According to PBEsol+U+SOC, the (001) surface of EuGa (C2/m) (5.2 Å film) has a vacuum work function of 2.66 eV.
According to DFT-r2SCAN, the (100) facet of intermetallic Ta2Ni3 (P4/nmm) (7.8 Å thin film) has a vacuum work function of 4.15 eV.
At the DFT-r2SCAN level, the (010) facet of intermetallic Fe6CoRh5 (Immm) shows a vacuum work function of 4.83 eV.
According to DFT-r2SCAN, the (10-3) facet of intermetallic Ti2Ta3W (P-1) has a vacuum work function of 4.70 eV.
At the DFT-r2SCAN level, the (011) facet of intermetallic Y6Co2Ga (Immm) (terminated by a half layer of Ga, with Y beneath) shows a vacuum work function of 3.19 eV.
At the DFT-r2SCAN level, the (11-20) facet of CaAgP (calcium silver phosphide) (P-62m) (Ag-terminated, with 2 Ag beneath) shows a vacuum work function of 4.15 eV.
According to DFT-r2SCAN, the (001) surface of Ca2Ag3Au (Cm) (ending in CaAg over Ag) has a vacuum work function of 3.16 eV.
At the DFT-r2SCAN level, the (10-1) facet of Zr2TiPd4As4 (zirconium titanium palladium arsenide) (Pm) (As-terminated, with Pd beneath) shows a vacuum work function of 4.74 eV.